Within r2SCAN+rVV10, I-4 ZnGa2S4(100) on Pmc21 AlInN2(010) [wurtzite (10-10)] is found to have a separation work of 0.912 J/m^2, a shortest interatomic distance across the interface of 1.77 Å and a potential step due to the interface dipole of 1.58 eV.

Within DFT (r2SCAN), BiMgIO6 (space group No. 149) (300 K) is found to have a phonon frequency below which 50% of the heat is carried of 61 cm^-1 and a phonon frequency below which 90% of the heat is carried of 342 cm^-1.

Rh2ZnAl8 (space group No. 12) was studied in DFT (r2SCAN), where its small-sphere absorption in water over the 400–700 nm range equals 9.9 μm²/μm³ and its small-sphere absorption in water over the 700–1350 nm range equals 4.2 μm²/μm³.

Within r2SCAN+U, Mn8O13F3 (space group No. 1) is found to have a calculated full band gap of the gapped spin channel of 3.11 eV.

Within DFT (r2SCAN), the (10-11) facet of Sc8CO3N3 (space group No. 166) (terminated by a half-occupied layer of O2N, with 4 Sc beneath) is found to have a work function Φ of 4.5 eV.

Within r2SCAN+rVV10, La5GaTe8 (space group I-4) is found to have an electron effective mass mn* (density of states) of 0.60 m0, a CB effective density of states at 300 K of 1.2e+19 cm⁻³, an E_CB2 − E_CB1 of 0.11 eV, a hole effective mass of 0.79 m0, a hole density-of-states effective mass of 2.0 m0 and a valence band effective density of states Nv at 300 K of 7.2e+19 cm⁻³.

Within r2SCAN+U and HSE06, pyroxene SrMnGe2O6 is found to have a high-frequency dielectric constant ε∞ of 3.28, a lattice contribution to the static dielectric constant of 6.54, a RI of 1.81, a birefringence δ of 0.040, an electronic zero-frequency reflectivity R(0) of 0.083 and a clamped-ion polarisability of 13.5 Å³ per formula unit.

The Sn_Ta + Ta_Sn antisite pair in SnTaS2 (space group No. 194) (charge: 0) was studied in DFT (r2SCAN), where its defect formation energy E_form of a closely spaced antisite pair equals 6.06 eV.

Within AM05, an In_{Sn} center in Na2SnBr4 (space group No. 65) (site fraction 1/4) is found to have a net spin magnetic moment per cell of 1 μ_B and a highest spin moment of any atom of 0.384 μ_B.

Within r2SCAN with hybrid band edges, amorphous Ba0.6In0.4O1.2 on top of 4H-SiC (remark: a learned potential made the glass) is found to have a valence band offset (barrier for holes from 4H-SiC into Ba0.6In0.4O1.2) of 1.826 eV.

Within DFT (r2SCAN), low-temperature monoclinic BiPO4 is found to have a band center of the strongest IR absorption of 1058 cm^-1, an IR intensity of the most intense mode of 1057 km/mol, a total infrared intensity of 6044 km/mol and a highest LO frequency of the IR-active modes of 1155 cm^-1.

BeCdSeTe (space group No. 25) (uniaxially strained by +0.5% along [001]) was studied in hybrid DFT (HSE06), where its calculated minimum direct energy gap equals 1.822 eV.